At the DFT (r2SCAN) level, tetragonal Al4Pt3La2Si [P-4m2] shows a mean Bader charge (La) of 1.59 e, a mean Bader charge (Pt) of -2.94 e, a mean Bader charge (Al) of 1.76 e and a mean Bader charge (Si) of -1.37 e.

According to DFT (r2SCAN), cubic Sn6SiO8 [F-43m] has a mean Bader charge (Sn) of 1.37 e, a mean Bader charge (Si) of 3.29 e and a mean Bader charge (O) of -1.44 e.

According to DFT (r2SCAN), Ba2InGe2 [P4/mbm] has a mean Bader charge (Ba) of 1.15 e, a mean Bader charge (In) of -0.34 e and a mean Bader charge (Ge) of -0.98 e.

At the DFT (r2SCAN) level, Cu2Ta4O11 [C2/c] shows a mean Bader charge (Cu) of 0.73 e, a mean Bader charge (Ta) of 3.06 e and a mean Bader charge (O) of -1.24 e.

At the DFT (r2SCAN) level, SrEuH2Br2 [P4mm] shows a mean Bader charge (Sr) of 1.55 e, a mean Bader charge (Eu) of 1.49 e, a mean Bader charge (H) of -0.72 e and a mean Bader charge (Br) of -0.80 e.

According to r2SCAN+rVV10, antiperovskite Sr3SbN [Pm-3m] has a mean Bader charge (Sr) of 1.37 e, a mean Bader charge (Sb) of -2.08 e and a mean Bader charge (N) of -2.03 e.

At the r2SCAN+rVV10 level, orthorhombic PdRb2Br2Cl2 [Cmmm] shows a mean Bader charge (Rb) of 0.86 e, a mean Bader charge (Pd) of 0.54 e, a mean Bader charge (Br) of -0.52 e and a mean Bader charge (Cl) of -0.60 e.

According to r2SCAN+rVV10, monoclinic BaAgTlI4 [P21/m] has a mean Bader charge (Tl) of 0.64 e, a mean Bader charge (Ag) of 0.26 e, a mean Bader charge (Ba) of 1.51 e and a mean Bader charge (I) of -0.60 e.

According to DFT (r2SCAN), cubic Mn2CrTi [Fm-3m] has a mean Bader charge (Ti) of 1.03 e, a mean Bader charge (Cr) of 0.10 e and a mean Bader charge (Mn) of -0.56 e.

According to DFT (r2SCAN), cubic AlNb6Te [Pm-3] has a mean Bader charge (Nb) of 0.21 e, a mean Bader charge (Al) of -0.03 e and a mean Bader charge (Te) of -1.23 e.

At the DFT (r2SCAN) level, rhombohedral Zn17NbZr [R3m] shows a mean Bader charge (Zr) of 1.44 e, a mean Bader charge (Nb) of 0.92 e and a mean Bader charge (Zn) of -0.14 e.

According to r2SCAN+rVV10, monoclinic MgPbBr4 [P2/m] has a mean Bader charge (Pb) of 1.17 e, a mean Bader charge (Mg) of 1.72 e and a mean Bader charge (Br) of -0.72 e.

According to r2SCAN+rVV10, C10H8O4 [P-1] has a mean Bader charge (C) of 0.32 e, a mean Bader charge (H) of 0.21 e and a mean Bader charge (O) of -1.22 e.

At the DFT (r2SCAN) level, LaPdZn [P-62m] shows a mean Bader charge (La) of 1.41 e, a mean Bader charge (Pd) of -1.22 e and a mean Bader charge (Zn) of -0.19 e.

At the DFT (r2SCAN) level, orthorhombic Ni2Sc3Si3 [Cmcm] shows a mean Bader charge (Sc) of 1.56 e, a mean Bader charge (Ni) of -0.95 e and a mean Bader charge (Si) of -0.93 e.

According to r2SCAN+rVV10, monoclinic Sn2KI6 [C2/m] has a mean Bader charge (K) of 0.85 e, a mean Bader charge (Sn) of 1.00 e and a mean Bader charge (I) of -0.47 e.